Computed values

When As3HgSi5Tl (P3m1) is calculated with a learned potential, harmonic, at constant volume, on a structure that the potential relaxed and DFT didn't, the MLIP harmonic CV(298 K) is 219 J/(mol K).